At the r²SCAN+rVV10 level, (H₆IO₆)(HSO₄) (space group P1̄, No. 2) shows an elastic constant (C24) of -3.0 GPa, an elastic constant (C25) of -1.9 GPa, an elastic constant (C26) of -1.8 GPa, an elastic constant (C34) of -3.3 GPa, an elastic constant (C35) of -1.2 GPa and an elastic constant (C36) of -2.4 GPa. According to r²SCAN+rVV10, SrAu₂BiSb (space group P2₁/m, No. 11) has an elastic constant (C11) of 89.1 GPa, an elastic constant (C12) of 62.7 GPa, an elastic constant (C13) of 54.4 GPa, an elastic constant (C22) of 96.0 GPa, an elastic constant (C23) of 50.2 GPa and an elastic constant (C33) of 94.4 GPa. According to DFT (r2SCAN), LaScRuGe₂ (space group I4̄m2, No. 119) has an elastic constant (C11) of 145 GPa, an elastic constant (C12) of 101 GPa, an elastic constant (C13) of 70.1 GPa, an elastic constant (C33) of 181 GPa, an elastic constant (C44) of 64.6 GPa and an elastic constant (C66) of 54.0 GPa. At the DFT (r2SCAN) level, Zr₂CoGe (space group P2₁/m, No. 11) shows an elastic constant (C44) of 92.5 GPa, an elastic constant (C55) of 61.4 GPa, an elastic constant (C66) of 90.5 GPa, an elastic constant (C15) of 4.3 GPa, an elastic constant (C25) of -11.8 GPa and an elastic constant (C35) of 18.8 GPa. At the DFT (r2SCAN) level, Nb₃VMn₄ (space group P4/mmm, No. 123) shows an elastic constant (C11) of 314 GPa, an elastic constant (C12) of 80.0 GPa, an elastic constant (C13) of 102 GPa, an elastic constant (C33) of 161 GPa, an elastic constant (C44) of 77.8 GPa and an elastic constant (C66) of 67.1 GPa. According to DFT (r2SCAN), MgTiRuRh (space group F-43m) has an elastic constant (C11) of 302 GPa, an elastic constant (C12) of 119 GPa and an elastic constant (C44) of 73.5 GPa. At the DFT (r2SCAN) level, Rh₂Au₃Zn₄ (space group P3̄m1, No. 164) shows an elastic constant (C11) of 258 GPa, an elastic constant (C12) of 135 GPa, an elastic constant (C13) of 113 GPa, an elastic constant (C33) of 216 GPa, an elastic constant (C44) of 49.9 GPa and an elastic constant (C14) of 28.1 GPa. At the r²SCAN+rVV10 level, herzenbergite (SnS) shows an elastic constant (C11) of 33.3 GPa, an elastic constant (C12) of 28.8 GPa, an elastic constant (C13) of 14.6 GPa, an elastic constant (C22) of 79.7 GPa, an elastic constant (C23) of 25.4 GPa and an elastic constant (C33) of 84.1 GPa. At the r²SCAN+rVV10 level, MgTe₂ (space group Pnnm, No. 58) shows an elastic constant (C11) of 92.4 GPa, an elastic constant (C12) of 28.8 GPa, an elastic constant (C13) of 21.4 GPa, an elastic constant (C22) of 78.1 GPa, an elastic constant (C23) of 27.1 GPa and an elastic constant (C33) of 61.7 GPa. According to DFT (r2SCAN), CaMg₂WO₆ (space group R3, No. 146) has an elastic constant (C15) of 15.8 GPa. At the r²SCAN+rVV10 level, La2SiO4I2 (space group P-1) shows an elastic constant (C24) of -0.9 GPa, an elastic constant (C25) of 0.7 GPa, an elastic constant (C26) of -0.2 GPa, an elastic constant (C34) of -0.1 GPa, an elastic constant (C35) of -0.2 GPa and an elastic constant (C36) of 0.0 GPa. At the DFT (r2SCAN) level, Zn₂SnSiN₄ (space group Pmn2₁, No. 31) shows an elastic constant (C44) of 76.3 GPa, an elastic constant (C55) of 79.8 GPa and an elastic constant (C66) of 88.8 GPa.